First-principles data

r2SCAN predicts that tetragonal Fe3Ni2 in #139 has an average vacancy-set energy of 1.86 eV. r2SCAN gives hexagonal ZrFe3Ge2 in #191 an average vacancy-set energy of 1.84 eV. r2SCAN gives TiMnSi4 in F222 an average vacancy-set energy of 1.14 eV. r2SCAN predicts that monoclinic Fe2Co5 in #12 has an average vacancy-set energy of 1.77 eV. r2SCAN predicts that hexagonal Zr4Mn3Fe3Pd2 in #187 has an average vacancy-set energy of 2.22 eV. r2SCAN predicts that cubic MgAg3In3 in #230 has an average vacancy-set energy of 0.02 eV. r2SCAN predicts that Co3Pd5 in Cmmm has an average vacancy-set energy of 1.25 eV. r2SCAN predicts that orthorhombic Mn3Fe3Ga2 in #47 has an average vacancy-set energy of 1.59 eV.